First-principles data

We ran r2SCAN with independent particles and HSE06's gap, where absorption reaches 1 per μm on LaBiTc2O10 (lanthanum bismuth technetium oxide) [P1, #1] and found that its optical absorption edge taken at α = 1 μm⁻¹ is 3.24 eV.
We ran r2SCAN+U with independent particles and r2SCAN+U's gap, where absorption reaches 1 per μm on Fe5O6 (iron oxide) [P2_1/c, #14] and found that its optical absorption edge taken at α = 1 μm⁻¹ is 1.48 eV.
When LaO6SrTaV [Pc, #7] is calculated with r2SCAN+U with independent particles and r2SCAN+U's gap, where absorption reaches 1 per μm (remark: by direct transitions alone, 0.31 eV above the indirect gap), the optical absorption edge taken at α = 1 μm⁻¹ is 1.77 eV.
When TiV2O4 (titanium vanadium oxide) [Fd-3m, #227] (gap: HSE06, wavelength: 589, thickness: 30) is calculated with r2SCAN+U with independent particles and HSE06's gap, where absorption reaches 1 per μm (remark: by direct transitions alone, 0.11 eV above the indirect gap), the optical absorption edge taken at α = 1 μm⁻¹ is 2.18 eV.